First-principles data

G0W0 from r2SCAN predicts that Ba2SrWO6 (C2/m) has a quasi-particle gap from single-shot GW of 4.81 eV.
G0W0 from r2SCAN gives Bi2OF4 (C2/c) a quasi-particle gap from single-shot GW of 6.47 eV.